Computed values

Zn3Al2 (space group R-3m) by r2SCAN meta-GGA => volume per atom 15 Å³/atom
YSc₂In (space group P4/mmm) by r2SCAN meta-GGA => absorptive part of the interband relative permittivity at 3 eV 8.7, absorptive part of the interband relative permittivity at 5 eV 7.9
Na₃InSb₂ (space group P2₁/c) by r²SCAN+rVV10 => average Bader volume of Na 10.8 Å³, average Bader volume of In 27.5 Å³, average Bader volume of Sb 54.2 Å³
Hf₃AlN(001) [Cmcm]/GaPO₄(101̄0) [P3₁21] interface by r²SCAN+rVV10 => closest atomic contact across the interface 2.15 Å, interface dipole potential -0.89 eV